Ba2MnZn2As2O2 (I4/mmm) by r2SCAN -> conventional cell volume 347.9 Å³, number of formula units Z 2
TaCrCN (R3m) by PBEsol -> conventional cell volume (hexagonal axes) 117.4 Å³, number of atoms in the cell 12
Al6PAs2Sb3 (Cm) by PBEsol -> conventional cell volume (Z = 2) 611.4 Å³
TiNbSi2 (Immm) by PET-OMat-S (machine-learned potential) -> conventional cell volume (8 atoms) 123.0 Å³
NbWS3Se (P3m1) by PBE+D3(BJ) -> conventional cell volume (6 atoms) 111.4 Å³, volume per atom 18.57 Å³
Cd2Be2S3Te (P3m1) by LDA -> conventional cell volume 163.7 Å³, number of formula units Z 1, volume per atom 20.46 Å³
Rb2FCl (Pma2) by PET-MAD-S 1.6 (machine-learned potential) -> conventional cell volume 251.1 Å³, number of atoms in the cell 8
SrIn2Ge2O8 (P-3) by r2SCAN -> conventional cell volume (Z = 1) 220.2 Å³
CoNi4Cu3 (P3m1) by SevenNet-0 (machine-learned potential) -> conventional cell volume (8 atoms) 89.26 Å³, volume per atom 11.16 Å³
ThNiAg (P-62m) by r2SCAN -> conventional cell volume (Z = 3) 180.3 Å³
XeC2O4F2 (C2/m) by rVV10 -> conventional cell volume 302.3 Å³, number of formula units Z 2
ordered InSb0.75As0.25 (P3m1) by PET-MAD-S 1.6 (machine-learned potential) -> conventional cell volume 266.0 Å³, number of atoms in the cell 8
TaWTcC2N (Amm2) by r2SCAN -> conventional cell volume (12 atoms) 124.0 Å³
NaSn2 (I4/mmm) by SevenNet-0 (machine-learned potential) -> conventional cell volume (6 atoms) 167.5 Å³
LuAgMo2O8 (P-3m1) by HSE06 -> conventional cell volume 202.7 Å³, number of atoms in the cell 12
Cu7Co6ScO14 (R-3) by r2SCAN+U -> conventional cell volume (hexagonal axes) 856.8 Å³, number of formula units Z 3
Hf6SnBi2 (P-62m) by PBEsol -> conventional cell volume (Z = 1) 200.6 Å³, volume per atom 22.28 Å³
β-LiPb (Pm-3m) by PBE -> conventional cell volume (2 atoms) 45.58 Å³
CoNiSi2 (Pmm2) by PET-OMat-S (machine-learned potential) -> conventional cell volume 45.65 Å³, number of atoms in the cell 4
GaAl8 (I4/mmm) by r2SCAN -> conventional cell volume 288.2 Å³, number of formula units Z 2
Y3CuZn2 (P-3m1) by HSE12s -> conventional cell volume (Z = 1) 137.1 Å³
InBiS4 (P2/c) by MACE-MPA-0 (machine-learned potential) -> conventional cell volume (Z = 2) 300.6 Å³, volume per atom 25.05 Å³
InCuFe2S4 (I-42m) by PBEsol -> conventional cell volume 299.9 Å³, number of formula units Z 2
Ti3Nb2Pd (P4/mmm) by PET-MAD-S 1.6 (machine-learned potential) -> conventional cell volume 100.7 Å³, number of atoms in the cell 6
L12 Ni3Al by AM05 (remark: doubtful) -> conventional cell volume (Z = 1) 43.26 Å³, volume per atom 10.81 Å³
BaCo2Ge (P63/mmc) by LDA (remark: doubtful) -> conventional cell volume (Z = 2) 154.5 Å³
AgHf2S4 (Fd-3m) by r2SCAN -> conventional cell volume 1204 Å³, number of atoms in the cell 56
CsF·2H2O (Pmc21) by r2SCAN+rVV10 -> conventional cell volume 215.8 Å³, number of atoms in the cell 16, volume per atom 13.49 Å³
LiCu2Ge (Fm-3m) by PET-OMAD-S (machine-learned potential) -> conventional cell volume (16 atoms) 195.5 Å³
Na3AuO3 (P42/mnm) by SevenNet-l3i5 (machine-learned potential) -> conventional cell volume (28 atoms) 420.7 Å³
ZrSnSe2S2 (P-4) by PBEsol -> conventional cell volume (Z = 2) 347.6 Å³
Sn8C7Ge (P3m1) by rev-vdW-DF2 -> conventional cell volume 280.9 Å³, number of atoms in the cell 16